First-principles data

Within r2SCAN meta-GGA, tetragonal Ca2Cu3ZnSn4 (space group P-4m2) is found to have a states at Fermi level with spin-orbit coupling of 0.32 per eV per atom.

Within r2SCAN meta-GGA, monoclinic Y2AuAl2 (space group C2/m) is found to have a states at Fermi level with spin-orbit coupling of 0.51 per eV per atom.